Computed values

Calculations on AuCu2Sc3 (space group P-3m1) with r2SCAN yield a PDOS(E_F) of scandium 3d orbitals per eV per atom of Sc of 0.74, a PDOS(E_F) of copper 3d orbitals per eV per atom of Cu of 0.11 and a PDOS(E_F) of gold 5d orbitals per eV per atom of Au of 0.084.
With HSE06, we obtain for RuFrF6 (space group R-3m) a calculated energy gap of 3.9 eV.
Calculations on Tl2SeBr2Cl4 (space group I4/mmm) with r²SCAN+rVV10 yield a formation energy relative to the convex hull of 3 meV atom⁻¹, a cohesive energy of 2.51 eV per atom, a density of 5.31 g cm⁻³ and a heat of formation with spin-orbit effects included of -0.729 eV per atom.
With r2SCAN, we obtain for Ga27As26N(10-1) surface (space group P1) (Ga8As9-terminated, with Ga beneath, from the bulk band edges) a surface electron affinity (EA) of 4.5 eV.
Calculations on Bi2I4O13 (space group P212121) with vdW-DF3-opt2 yield a calculated direct band gap of 2.79 eV.
With PBEsol+D3(BJ), we obtain for Al2GaP2Sb (space group I-4m2) ((001) plane strained biaxially by +2%) a calculated energy gap of 0.9 eV.
With PBEsol, we obtain for Ca2K2I5Br (space group Amm2) a formation energy per atom of -1.8 eV per atom.
Calculations on a-Si0.57Ta0.33Al0.1O1.62N0.33 with r2SCAN (remark: a learned potential made the glass) yield an energy of formation per atom of -2.552 eV per atom.
With r2SCAN, we obtain for Mg24Er5(211) surface (space group I-43m) (Mg-terminated, with 2 Mg beneath) an electron work function of 3.6 eV.
Calculations on ZrSc2N3 (space group Immm) with r2SCAN yield an avg. Bader vol. (Sc) of 8.8 Å3, an avg. Bader vol. (Zr) of 11.0 Å3 and an avg. Bader vol. (N) of 13.6 Å3.
Calculations on La2Ni2In (space group P4/mbm) with r2SCAN yield a magnetization M of 0.0 μB/atom.
With r²SCAN+rVV10, we obtain for Na2TeBr6 (space group R-3) (at 300 K) a 100 × F_cubic/F_harmonic at classical thermal displacements of 24, a 100 × τ_4ph⁻¹/τ_total⁻¹ for heat-carrying modes of 18 and a coherences' conductivity κ_C as a percentage of total lattice thermal conductivity of 17.
With r²SCAN+rVV10, we obtain for AlGaZnTeSe3 (space group P1) (600 K) an a-axis lattice thermal conductivity of a single 100 nm grain of 2.1 W m-1 K-1, a phonon thermal conductivity in the b direction inside one 100 nm grain of 2.1 W m-1 K-1 and an intragranular κ_lat along the c axis (grain size 100 nm) of 2.6 W m-1 K-1.
Calculations on single-layer MoTe2 in contact with Ru (0001) with r²SCAN+rVV10 with HSE06 band edges (remark: this method failed a lab check: a barrier's change between two contacts, against spectra) yield a Schottky barrier height for electrons of 0.736 eV and a Schottky barrier height for holes of 0.639 eV.
With r²SCAN with spin–orbit coupling, we obtain for ScCo2NiB (space group P4/mmm) a μ_orb of Co (spins ∥ a) of 0.042 μ_B.
With r2SCAN, we obtain for Y2Zn5Al (space group Cmcm) a DOS at the Fermi level of 0.52 per eV per atom.
Calculations on Ga2MgSiN4 (space group I-42m) with r2SCAN yield a modulus of the nitrogen nuclear quadrupole coupling e²Qq/h of 1.78 MHz and a frequency of the uppermost N NQR line of 1.44 MHz.
Calculations on ZnPdRuBa2 (space group Imm2) with SOGGA11 yield a near-Fermi-level density of states (DOS, window half-width ≈ 0.2 eV) of 0.641 states/eV per atom.
Calculations on Pt2KS3 (space group R-3m) (300 K) with r2SCAN yield a median mean free path of heat-carrying phonons of 38 nm, a median group velocity of heat-carrying phonons of 2.1 km/s and a median τ of heat-carrying phonons of 17 ps.
Calculations on Mg2SrP2 (space group P-3m1) with PBEsol+D3 yield a formation energy per atom of -1.0 eV per atom.
Calculations on a neutral Ga-site vacancy (V_Ga) in Ga2PdMg3Y3 (space group P-62m) (gallium-rich environment) with r2SCAN yield a formation energy before relaxation of 2.25 eV and a net magnetic moment change Δμ of 0.0 μ_B.
Calculations on Al2CoHf (space group Cmcm) with r2SCAN yield an avg. Bader vol. (Hf) of 15.0 Å3, an avg. Bader vol. (Co) of 25.4 Å3 and an avg. Bader vol. (Al) of 10.3 Å3.
With r²SCAN+rVV10, we obtain for InMn2CuSe4 (space group I-42m) (300 K) a phonon frequency below which 50% of the heat is carried for a grain size of 100 nm of 40 cm⁻¹ and a phonon frequency below which 90% of the heat is carried for a grain size of 100 nm of 92 cm⁻¹.
With r2SCAN, we obtain for Sn2In3PtSc3 (space group P-62m) an interband ε_2 averaged over 800–2500 nm of 17.